crystal  functional  remark  result
non-crystalline indium-antimony-tellurium (11 at.% In, 12 at.% Sb and 77 at.% Te)  r²SCAN+rVV10  a learned potential made the glass  static permittivity εs 49.2
amorphous Si48Se32Te20  DFT-r2SCAN  a learned potential made the glass  ε(0) 8.999
non-crystalline Al30.2Si12.3O32.8N24.7  DFT-r2SCAN  a learned potential made the glass  ε(0) 9.317
non-crystalline IGTO (Sn:Ga:In = 69:25:6)  DFT-r2SCAN  a learned potential made the glass  ε(0) 13.572
non-crystalline In16.5Zn15.2Zr9.5O58.8  DFT-r2SCAN  a learned potential made the glass  ε(0) 18.264
amorphous Hf82Ta18 oxide  DFT-r2SCAN  a learned potential made the glass  ε(0) 19.094
non-crystalline Al21.7Si9.9B6.5O62  DFT-r2SCAN  a learned potential made the glass  ε(0) 5.890
amorphous Al35Si27Hf23Zr15 oxide  DFT-r2SCAN  a learned potential made the glass  ε(0) 11.506
non-crystalline HfTiLaOx (Hf:Ti:La = 46:30:24)  DFT-r2SCAN  a learned potential made the glass  ε(0) 22.829
non-crystalline Ge19.9Ta10.1Ti1.6O68.4  DFT-r2SCAN  a learned potential made the glass  ε(0) 9.273
non-crystalline B/Zr-doped SiO2 (12 cation % B and 11 cation % Zr)  DFT-r2SCAN  a learned potential made the glass  ε(0) 4.733
non-crystalline germanium-antimony-selenium (49 at.% Ge, 18 at.% Sb and 33 at.% Se)  DFT-r2SCAN  a learned potential made the glass  ε(0) 25.785